Compound & Space group & Method & Result \\
\hline
Rb2Sb2Al2O7 & P-3m1 & DFT-PBEsol & unit-cell volume (Z = 1) 234.8 Å³ \\
Pd2PtAs & I-4 & DFT-HSE06 & volume of the unit cell (32 atoms) 489.0 Å³ \\
calcium metavanadate & C2/c & DFT-r2SCAN & cell volume V (36 atoms) 575.2 Å³; volume per atom 15.98 Å³ \\
β-Si3N4 & P63/m & r2SCAN+D4 & unit cell volume (14 atoms) 144.6 Å³ \\
Co2Si-type distrontium germanide & - & DFT-PBE & cell volume (12 atoms) 411.4 Å³ \\
NaCuPdO4 & P2/m & DFT-r2SCAN & cell volume V (Z = 1) 91.14 Å³ \\
Mg3ZnS4 & P4/mmm & SevenNet-l3i5 (machine-learned potential) & unit cell volume 141.2 Å³; number of formula units Z 1 \\
LaYCu2Al6 & Amm2 & DFT-PBEsol & volume of the unit cell 370.0 Å³; number of formula units Z 2; volume per atom 18.50 Å³ \\
BaAg4Br6 & I-42m & r2SCAN+rVV10 & unit cell volume 661.5 Å³; number of formula units Z 2 \\
Sn2ScTaO6 & Amm2 & MACE-MPA-0 (machine-learned potential) & unit-cell volume 290.1 Å³; number of atoms in the cell 20; volume per atom 14.50 Å³ \\
Ta2Mo2CN3 & Pmm2 & MACE-MPA-0 (machine-learned potential) & unit cell volume (8 atoms) 84.89 Å³ \\
Th3AuC & Cmcm & DFT-r2SCAN & unit cell volume 494.2 Å³; number of atoms in the cell 20 \\